With r²SCAN, we obtain for MnInAlS4 [I-4] a vib. entropy (50 K) of 22.4 J/(mol K), a vib. entropy (100 K) of 65.1 J/(mol K), a vib. entropy (200 K) of 142.1 J/(mol K), a vib. entropy (298 K) of 200.9 J/(mol K), a vib. entropy (600 K) of 315.0 J/(mol K) and a vib. entropy (1000 K) of 401.8 J/(mol K).
With r²SCAN, we obtain for monoclinic SiP2O7 [P21/c] a vib. entropy (50 K) of 3 J/(mol K), a vib. entropy (100 K) of 19 J/(mol K), a vib. entropy (200 K) of 65 J/(mol K), a vib. entropy (298 K) of 113 J/(mol K), a vib. entropy (600 K) of 237 J/(mol K) and a vib. entropy (1000 K) of 349 J/(mol K).
With r2SCAN+rVV10, we obtain for melt-quenched amorphous HZO (Zr:Hf = 91:9) (remark: a learned potential made the glass) a vibrational entropy at room temperature of 2.25 k_B per atom and a vibrational zero-point energy of 68.2 meV per atom.
Calculations on BiIn2Se4 [Imma] with r2SCAN+rVV10 yield a vib. entropy (50 K) of 65.8 J/(mol K), a vib. entropy (100 K) of 147.7 J/(mol K), a vib. entropy (200 K) of 255.5 J/(mol K), a vib. entropy (298 K) of 322.7 J/(mol K), a vib. entropy (600 K) of 443.1 J/(mol K) and a vib. entropy (1000 K) of 532.0 J/(mol K).
With PBEsol+DMFT, we obtain for Ti2NbSiGe5 [C2] an electronic specific heat coefficient Cel/T of 7.596 mJ/(mol K²).
With r²SCAN, we obtain for ZrAl3-type Pd₃Mn an E_above_hull of 0.0 meV per atom, a cohesive energy (E_coh) of 4.25 eV/atom, an electronic DOS g(EF) of 0.77 per eV per atom, a γ_band of 7.28 mJ/(mol K²) and a crystallographic density Dx of 10.46 g/cm³.
With r2SCAN+rVV10, we obtain for Bi2SbTe3 [P-3m1] an E_above_hull of 56 meV per atom, a cohesive energy (E_coh) of 2.73 eV/atom, an electronic DOS g(EF) of 0.019 per eV per atom, a γ_band of 0.24 mJ/(mol K²), a crystallographic density Dx of 7.50 g/cm³ and a spin-orbit-corrected formation energy per atom of -0.135 eV/atom.
Calculations on tetragonal Ru₂VNb₅ [I4/mmm] with r²SCAN yield an E_above_hull of 21 meV per atom, a cohesive energy (E_coh) of 6.42 eV/atom, an electronic DOS g(EF) of 0.53 per eV per atom, a γ_band of 9.92 mJ/(mol K²) and a crystallographic density Dx of 9.21 g/cm³.